Electrons in the conduction band of K<sub>2</sub>Ca(CO<sub>3</sub>)<sub>2</sub> (R-3m) was studied in HSE06+SOC, where its S at carrier concentration 1e+18 cm⁻³ and T = 900 K equals -613 μV K⁻¹, its S at carrier concentration 1e+19 cm⁻³ and T = 900 K equals -416 μV K⁻¹, its S at carrier concentration 1e+20 cm⁻³ and T = 900 K equals -230 μV K⁻¹ and its S at carrier concentration 1e+21 cm⁻³ and T = 900 K equals -104 μV K⁻¹.
CuGaW<sub>2</sub>O<sub>8</sub> (C2/c) was studied in HISS, where its calculated largest gap near E<sub>F</sub> equals 2.170 eV and its calculated energy separation between the highest filled and lowest empty states equals 2.170 eV.
Within r2SCAN+rVV10, Y<sub>2</sub>Se<sub>3</sub> (P2<sub>1</sub>/m) is found to have a mean net atomic charge of Y from Bader analysis of 1.95 e and a mean net atomic charge of Se from Bader analysis of -1.30 e.
RhPtZn4Ge2 (P-6m2) was studied in r²SCAN, where its lightness (L*) equals 78, its redness (a*) equals -1, its b* equals 0.00 and its C*<sub>ab</sub> equals 1.
amorphous In<sub>30.4</sub>Ga<sub>9.6</sub>O<sub>60</sub> was studied in r²SCAN (remark: a learned potential made the glass), where its static dielectric constant equals 14.547.
Within r²SCAN, FeZr<sub>6</sub>N<sub>4</sub> (Cmcm) is found to have a Zr–N nearest-neighbor distance of 2.26 Å and a Fe–Zr nearest-neighbor distance of 2.54 Å.
Within r²SCAN, Sc<sub>2</sub>Mg<sub>3</sub>Zn<sub>2</sub> (Cmmm) is found to have a net magnetization of 0.0 μB per atom.
Within HSE, Be on B's site in Li3BS3 (Pnma) is found to have a (+/-) thermodynamic transition level above the valence band edge of 0.92 eV and a (+/-) thermodynamic transition level below the conduction band edge of 3.21 eV.